Calculated properties

| compound | space group | functional | result |
|---|---|---|---|
| orthorhombic DyAl | Pbcm | r2SCAN meta-GGA | 5d orbital population per Dy atom (occupied states) 2.1; centre of gravity of the occupied Dy 5d states with respect to the Fermi energy -1.67 eV; 3p orbital population per Al atom (occupied states) 2.3; centre of gravity of the occupied Al 3p states with respect to the Fermi energy -2.32 eV |
| Sn3Bi | P4/mmm | r2SCAN+rVV10 | 5s orbital population per Sn atom (occupied states) 1.6; centre of gravity of the occupied Sn 5s states with respect to the Fermi energy -6.90 eV; 5p orbital population per Sn atom (occupied states) 2.4; centre of gravity of the occupied Sn 5p states with respect to the Fermi energy -2.89 eV; 6s orbital population per Bi atom (occupied states) 1.8; centre of gravity of the occupied Bi 6s states with respect to the Fermi energy -10.92 eV |
| pyrochlore Sm₂Tc₂O₇ | - | r2SCAN meta-GGA | 5d orbital population per Sm atom (occupied states) 1.2; normalized first moment of the occupied Sm 5d projected density of states about the VBM -4.44 eV; 4d orbital population per Tc atom (occupied states) 4.7; normalized first moment of the occupied Tc 4d projected density of states about the VBM -3.44 eV; 2p orbital population per O atom (occupied states) 4.9; normalized first moment of the occupied O 2p projected density of states about the VBM -3.98 eV |
| rhombohedral K₃Ce₃PuSe₈ | R3̄m | r2SCAN+rVV10 | 3p orbital population per K atom (occupied states) 6.0; centre of gravity of the occupied K 3p states with respect to the Fermi energy -13.94 eV; 5d orbital population per Ce atom (occupied states) 1.8; 6d orbital population per Pu atom (occupied states) 2.2 |
| tetragonal Ga₂SeO₆ | P4₂/mnm | r2SCAN meta-GGA | 2p orbital population per O atom (occupied states) 4.8; normalized first moment of the occupied O 2p projected density of states about the VBM -3.17 eV |
| monoclinic La₄TcCl₅ | C2/m | r2SCAN+rVV10 | 3p orbital population per Cl atom (occupied states) 5.4; centre of gravity of the occupied Cl 3p states with respect to the Fermi energy -6.00 eV |
| cubic PdCu₃Ga₈ | Pm3̄m | r2SCAN meta-GGA | 4p orbital population per Ga atom (occupied states) 2.1; centre of gravity of the occupied Ga 4p states with respect to the Fermi energy -3.75 eV |
| tetragonal BaPt₂GaGe | I4mm | r2SCAN meta-GGA | 4p orbital population per Ga atom (occupied states) 2.3; centre of gravity of the occupied Ga 4p states with respect to the Fermi energy -3.23 eV; 4s orbital population per Ge atom (occupied states) 1.6; centre of gravity of the occupied Ge 4s states with respect to the Fermi energy -8.89 eV; 4p orbital population per Ge atom (occupied states) 3.0; centre of gravity of the occupied Ge 4p states with respect to the Fermi energy -3.49 eV |
| CeCu3Cr4O12 | Im-3 | r2SCAN+U | 3d orbital population per Cr atom (occupied states) 4.1; centre of gravity of the occupied Cr 3d states with respect to the Fermi energy -3.02 eV; 2p orbital population per O atom (occupied states) 4.9; centre of gravity of the occupied O 2p states with respect to the Fermi energy -4.23 eV |
| monoclinic Ca₂Mg₃In₂ | C2/m | r2SCAN meta-GGA | 5s orbital population per In atom (occupied states) 1.6; centre of gravity of the occupied In 5s states with respect to the Fermi energy -5.58 eV; 5p orbital population per In atom (occupied states) 3.5; centre of gravity of the occupied In 5p states with respect to the Fermi energy -1.89 eV |
| tetragonal Ta₄NiSi | I422 | r2SCAN meta-GGA | 5d orbital population per Ta atom (occupied states) 4.0; centre of gravity of the occupied Ta 5d states with respect to the Fermi energy -2.19 eV; 3d orbital population per Ni atom (occupied states) 8.7; centre of gravity of the occupied Ni 3d states with respect to the Fermi energy -2.66 eV; 3p orbital population per Si atom (occupied states) 3.0; centre of gravity of the occupied Si 3p states with respect to the Fermi energy -3.99 eV |
| orthorhombic LaYPt₂Ge₄ | Immm | r2SCAN meta-GGA | 5d orbital population per Pt atom (occupied states) 8.9; centre of gravity of the occupied Pt 5d states with respect to the Fermi energy -4.21 eV; 4s orbital population per Ge atom (occupied states) 1.4; centre of gravity of the occupied Ge 4s states with respect to the Fermi energy -8.99 eV; 4p orbital population per Ge atom (occupied states) 2.8; centre of gravity of the occupied Ge 4p states with respect to the Fermi energy -3.45 eV |